Formula & Symmetry & Functional & Result \\
\hline
tetragonal Cd1 Mg1 Te4 Zn2 & I$\bar{4}$, tetragonal & PBEsol & average electronic part of the relative permittivity 7.990; orientationally averaged refractive index in the long-wavelength limit 2.827 \\
tetragonal Br5 Mo1 O1 Rb2 & I4mm, tetragonal & r2SCAN+U+rVV10 & antiferromagnetic transition temperature 5.3 K; MFA critical temperature T$_{c}$ 13 K; Weiss temperature -13 K; magnon bandwidth 6.6 meV; speed of the fastest magnons 5.2 km s⁻¹ \\
tetragonal Al2 Pd9 Zr1 & P4/mmm, tetragonal & r2SCAN & C11 232 GPa; C12 154 GPa; C13 160 GPa; C33 225 GPa; C44 99.4 GPa; C66 89.0 GPa \\
trigonal Hg1 O8 Re2 & P$\bar{3}$, trigonal & r2SCAN+rVV10 & η$_{Q}$(Re) 0.00 \\